| compound | space group | method | mean Bader charge on bismuth atoms [e] | mean Bader charge on gold atoms [e] | mean Bader charge on tellurium atoms [e] |
|---|---|---|---|---|---|
| BiAuTe | P3m1 | r²SCAN+rVV10 | 0.67 | -0.49 | -0.19 |